According to DFT-r2SCAN, lithium ytterbium tetraphosphate (LiYbP4O12) in C2/c (remark: One compound that might be among its lowest competing phases, YbP3O9 (space group R-3, with 104 atoms in its primitive cell), went uncalculated, so the energy above the hull may be too low) has an energy above hull of 0.0 meV/atom.
At the DFT-r2SCAN level, Hf2NbMn8Al in P3m1 shows an electrons per atom (filled shells, Hf 5d) of 3.2, a band centre from the Fermi level (filled shells, Hf 5d) of -2.17 eV, an electrons per atom (filled shells, Nb 4d) of 4.4, a band centre from the Fermi level (filled shells, Nb 4d) of -1.95 eV, an electrons per atom (filled shells, Mn 3d) of 5.7 and a band centre from the Fermi level (filled shells, Mn 3d) of -2.76 eV.
According to DFT-r2SCAN, Y2Ni15Ru2 in R-3m has a net magnetic moment of 0.56 μB per atom.
According to r2SCAN+rVV10, a (11-20) slab of GST124 (GeSb2Te4) in R3m has a surface energy of 0.50 J/m².